Calculated properties

[PET-OMAD-S (machine-learned potential)] scandium indium nitride (Sc4InN5) (R-3m, #166): volume of the conventional unit cell (hexagonal axes) = 342.8 Å³, number of formula units Z = 3, volume per atom = 11.43 Å³
[r2SCAN+rVV10] MnPo2 (P-3m1, #164): volume of the conventional unit cell = 87.18 Å³, number of formula units Z = 1
[PBEsol] M'-lutetium orthotantalate: volume of the conventional unit cell = 141.6 Å³, number of formula units Z = 2
[r2SCAN] ordered BeSiAs0.5P1.5 (C2, #5): volume of the conventional unit cell = 275.5 Å³, number of atoms in the cell = 16
[rev-vdW-DF2] TaNSe (R-3m): volume of the conventional unit cell (hexagonal axes) = 300.0 Å³, number of formula units Z = 6
[PBEsol] strontium hafnium titanium oxide (Sr2HfTiO6) (P4/mmm, #123): volume of the conventional unit cell = 128.9 Å³, number of formula units Z = 1, volume per atom = 12.89 Å³
[PBEsol] cubic dirubidium selenide: volume of the conventional unit cell = 500.6 Å³, number of atoms in the cell = 12
[optB88-vdW] Si4Ge3Sn (P3m1, #156): volume of the conventional unit cell = 188.2 Å³, number of formula units Z = 1
[r2SCAN+rVV10] RuOCl2·2H2O (C2/m): volume of the conventional unit cell = 238.4 Å³, number of formula units Z = 2, volume per atom = 11.92 Å³
[HSE06] thallium copper zirconium telluride (Tl2Cu2ZrTe4) (C222, #21): volume of the conventional unit cell (Z = 2) = 550.6 Å³
[r2SCAN] scandium titanium nitride (ScTiN) (P-3m1, #164): volume of the conventional unit cell (Z = 2) = 84.72 Å³, volume per atom = 14.12 Å³
[r2SCAN] sodium ozonide (Imm2, #44): volume of the conventional unit cell = 98.55 Å³, number of formula units Z = 2
[r2SCAN+rVV10] MgIBr (P-3m1): volume of the conventional unit cell (6 atoms) = 182.2 Å³
[MACE-MPA-0+D3(BJ) (machine-learned potential)] CsCl-type caesium bromide: volume of the conventional unit cell (Z = 1) = 79.74 Å³
[r2SCAN] strontium titanium iridium oxide (Sr2TiIrO6) (C2/m, #12): volume of the conventional unit cell (20 atoms) = 241.2 Å³
[r2SCAN] thorium protactinium oxide (Th4PaO10) (I4/m, #87): volume of the conventional unit cell (Z = 2) = 435.0 Å³
[PET-OMat-S+D3(BJ) (machine-learned potential)] gallium(III) antimonide-I: volume of the conventional unit cell (Z = 4) = 230.3 Å³
[r2SCAN] ZrSi5C4Ge2 (P3m1, #156): volume of the conventional unit cell = 170.8 Å³, number of formula units Z = 1, volume per atom = 14.23 Å³
[r2SCANh] ErBiW2O9 (Pnma): volume of the conventional unit cell = 701.0 Å³, number of atoms in the cell = 52
[r2SCAN] sodium lead zirconium sulfide (Na2Pb3ZrS6) (C2/m, #12): volume of the conventional unit cell (Z = 2) = 576.2 Å³
[PBE] cubic Laves phase YRh2: volume of the conventional unit cell = 431.2 Å³, number of atoms in the cell = 24, volume per atom = 17.97 Å³
[PBEsol] hafnium molybdenum zirconium silicide (HfMoZr2Si4) (Pmmm, #47): volume of the conventional unit cell (8 atoms) = 131.9 Å³
[r2SCAN] copper niobium oxide (Cu2NbO3) (P1, #1): volume of the conventional unit cell = 951.1 Å³, number of formula units Z = 12
[PET-MAD-S 1.6 (machine-learned potential)] L10 TiRh: volume of the conventional unit cell (2 atoms) = 29.67 Å³, volume per atom = 14.83 Å³